Computed values

Q: What does PET-OMAD-S (machine-learned potential) give for cubic Sc3PbC [Pm-3m]?
A: The isotropic aggregate V_P is 5.610 km/s, the v_t (polycrystal) is 3.499 km/s and the Debye characteristic temperature from elastic data is 435.7 K.

Task: estimate the PBEsol result for rock-salt SnTe [Fm-3m].
Answer: isotropic aggregate V_P 3.668 km/s, v_t (polycrystal) 2.154 km/s and Debye characteristic temperature from elastic data 226.1 K
When it is measured, the longitudinal speed of sound is 3.23 km/s (298 K), the transverse speed of sound is 1838 m/s and the Debye temperature is 150 K (rock salt, 300 K).

Task: estimate the LDA result for cubic MgS [F-43m].
Answer: isotropic aggregate V_P 6.368 km/s, v_t (polycrystal) 2.964 km/s and Debye characteristic temperature from elastic data 355.4 K

Q: What does MACE-MPA-0 (machine-learned potential) give for cubic TaNbMo2 [Fm-3m]?
A: The isotropic aggregate V_P is 5.637 km/s, the v_t (polycrystal) is 2.566 km/s and the Debye characteristic temperature from elastic data is 335.4 K.

Q: What does PET-OMAD-S (machine-learned potential) give for RbCl [Pm-3m]?
A: The isotropic aggregate V_P is 3.193 km/s, the v_t (polycrystal) is 1.821 km/s and the Debye characteristic temperature from elastic data is 195.4 K.
Measurements on RbCl (Fm-3m) find a transverse speed of sound of 1.65 km/s (298 K) and a Debye temperature of 165 K (calorimetric, low-temperature limit). Measurements on RbCl (NaCl structure, Fm-3m) find a longitudinal speed of sound of 3.093 km/s (polycrystal, derived from elastic constants and density, VRH average).

Task: estimate the PET-OMAD-S (machine-learned potential) result for fcc Ir [Fm-3m] (at 4 GPa).
Answer: isotropic aggregate V_P 5.788 km/s, v_t (polycrystal) 3.429 km/s and Debye characteristic temperature from elastic data 470.4 K
In the lab, Ir (Fm-3m) at ambient pressure shows a Debye temperature of 420 K (calorimetric, limit T to 0 K). In the lab, Ir (fcc, Fm-3m) at ambient pressure shows a longitudinal speed of sound of 5380 m/s (293 K) and a transverse speed of sound of 3050 m/s.

Task: estimate the SevenNet-0 (machine-learned potential) result for AgCuAl [F-43m].
Answer: isotropic aggregate V_P 4.203 km/s, v_t (polycrystal) 1.369 km/s and Debye characteristic temperature from elastic data 178.8 K

Q: What does PBEsol give for zinc-blende AlP [F-43m] (-1.2% biaxial strain in the (001) plane)?
A: The isotropic aggregate V_P is 7.993 km/s, the v_t (polycrystal) is 4.384 km/s and the Debye characteristic temperature from elastic data is 534.4 K.
In the lab, unstrained AlP (F-43m) shows a Debye temperature of 687 K (300 K).

Q: What does PBE give for zinc-blende InSb?
A: The isotropic aggregate V_P is 3.420 km/s, the v_t (polycrystal) is 1.897 km/s and the Debye characteristic temperature from elastic data is 190.0 K.
Experimentally, it has a longitudinal speed of sound of 3.4 km/s, a transverse speed of sound of 1.91 km/s (293 K) and a Debye temperature of 200 K (calorimetric, limit at 0 K).

Task: estimate the PBEsol result for NaI [Fm-3m].
Answer: isotropic aggregate V_P 2.779 km/s, v_t (polycrystal) 1.553 km/s and Debye characteristic temperature from elastic data 160.6 K
Experimentally, NaI (Fm-3m) has a longitudinal speed of sound of 2.72 km/s (298 K), a transverse speed of sound of 1.518 km/s (NaCl structure, polycrystal, derived from elastic constants and density, VRH average) and a Debye temperature of 164 K (cubic, single crystal).

Task: estimate the PBEsol result for rhombohedral Zn2STe [R3m] (-1.5% [0001] uniaxial strain).
Answer: isotropic aggregate V_P 4.371 km/s, v_t (polycrystal) 2.296 km/s and Debye characteristic temperature from elastic data 267.8 K

Task: estimate the PET-OMAD-S (machine-learned potential) result for C15 NaPt2 [Fd-3m].
Answer: isotropic aggregate V_P 4.247 km/s, v_t (polycrystal) 2.379 km/s and Debye characteristic temperature from elastic data 304.1 K

Q: What does LDA give for rhombohedral Ti2AlB6 [R-3m]?
A: The isotropic aggregate V_P is 11.52 km/s, the v_t (polycrystal) is 7.369 km/s and the Debye characteristic temperature from elastic data is 1197 K.

Task: estimate the PBEsol result for cubic AlAs.
Answer: isotropic aggregate V_P 5.815 km/s, v_t (polycrystal) 3.267 km/s and Debye characteristic temperature from elastic data 381.0 K
In experiments on AlAs (F-43m), the longitudinal speed of sound is 5.7 km/s (approximate, derived from GaAs/AlAs superlattice line frequencies with elastic model, along growth axis, Raman folded acoustic phonons) and the Debye temperature is 416 K (single crystal).

Task: estimate the PBEsol result for wurtzite ZnO ((0001)-plane biaxial strain: -1.5%).
Answer: isotropic aggregate V_P 5.962 km/s, v_t (polycrystal) 2.559 km/s and Debye characteristic temperature from elastic data 380.2 K
Measurements on unstrained ZnO (P63mc) find a transverse speed of sound of 2835 m/s (ceramic, microwave sintered, extrapolated to zero porosity, ultrasonic velocity) and a Debye temperature of 416 K. Measurements on unstrained ZnO (zincite, P63mc) find a longitudinal speed of sound of 6.4 km/s.

Q: What does PET-OMAD-S (machine-learned potential) give for zinc-blende GaSb [F-43m]?
A: The isotropic aggregate V_P is 3.846 km/s, the v_t (polycrystal) is 2.156 km/s and the Debye characteristic temperature from elastic data is 233.8 K.
Experimentally, it has a longitudinal speed of sound of 4.26 km/s (298 K), a transverse speed of sound of 2.52 km/s and a Debye temperature of 266 K.